Calculated properties

| Crystal | Symmetry | Functional | Result |
|---|---|---|---|
| Ba6InGa | I4/mmm | r2SCAN | energy above hull 38 meV/atom; cohesive energy 2.45 eV/atom; states at Fermi level 0.50 per eV per atom; unenhanced Sommerfeld coefficient 9.52 mJ/(mol K²); density 4.06 g/cm³ |
| RhSi3U2 | P6/mmm | r2SCAN | energy above hull 0.0 meV/atom; cohesive energy 5.75 eV/atom; states at Fermi level 0.91 per eV per atom; unenhanced Sommerfeld coefficient 12.84 mJ/(mol K²); density 9.47 g/cm³; formation energy with spin-orbit coupling -0.698 eV/atom |
| FeGa6Ge6Tb4 | Im-3m | r2SCAN | energy above hull 73 meV/atom; states at Fermi level 0.32 per eV per atom; unenhanced Sommerfeld coefficient 12.8 mJ/(mol K²); density 8.09 g/cm³; net moment without 4f moments 0.00 μB per formula unit |
| RhSn | P6/mmm | r2SCAN | energy above hull 18 meV/atom; cohesive energy 4.82 eV/atom; states at Fermi level 0.27 per eV per atom; unenhanced Sommerfeld coefficient 1.28 mJ/(mol K²); density 9.49 g/cm³; formation energy with spin-orbit coupling -0.463 eV/atom |